Calculated properties

SevenNet-0 (machine-learned potential) run on La4FeCuCo2Ge8 in Cm finished: volume of the unit cell = 631.9 Å³, number of atoms in the cell = 32, volume per atom = 19.75 Å³
DFT-LDA run on hexagonal SiGe in #187 finished: conventional cell volume = 82.34 Å³, number of formula units Z = 2
SevenNet-0 (machine-learned potential) run on RuNbO4 in Cmmm finished: volume of the conventional unit cell (12 atoms) = 139.1 Å³
TM run on rhombohedral LaCsS2 in #160 finished: unit cell volume (hexagonal axes, Z = 3) = 385.4 Å³
EAM (force field) run on tetragonal Ag4Mo in #139 finished: volume of the unit cell (10 atoms) = 172.3 Å³
GGA-PBEsol run on tetragonal Pt5Fe4Nb in #123 finished: volume of the unit cell = 139.1 Å³, number of formula units Z = 1
GGA-PBEsol run on tetragonal Al2SiTe in #122 finished: conventional cell volume (16 atoms) = 418.8 Å³, volume per atom = 26.17 Å³
SevenNet-0+D3(BJ) (machine-learned potential) run on rhombohedral As in #166 finished: cell volume (hexagonal axes, 24 atoms) = 709.8 Å³
PET-OMAD-S (machine-learned potential) run on VRuRhPt in Pmmm finished: volume of the unit cell = 54.13 Å³, number of atoms in the cell = 4
r²SCAN run on tetragonal In5RhTi in #123 finished: cell volume V = 146.7 Å³, number of formula units Z = 1, volume per atom = 20.96 Å³
GGA-PBEsol run on AlB2-type TaB2 in #191 finished: unit cell volume = 27.15 Å³, number of atoms in the cell = 3
MACE-MPA-0 (machine-learned potential) run on trigonal Ag2Cu3Ni in #164 finished: unit cell volume (6 atoms) = 84.08 Å³
MACE-MPA-0 (machine-learned potential) run on wurtzite BeO in #186 finished: unit cell volume (Z = 2) = 28.28 Å³
r²SCAN+U run on Na2Mn5O10 in C2/m finished: volume of the conventional unit cell = 382.8 Å³, number of formula units Z = 2, volume per atom = 11.26 Å³
r²SCAN run on orthorhombic SnGe6S5Te2 in #44 finished: unit cell volume (28 atoms) = 667.9 Å³, volume per atom = 23.85 Å³
r²SCAN run on cubic RbCl3 in #205 finished: unit cell volume (16 atoms) = 529.6 Å³, volume per atom = 33.10 Å³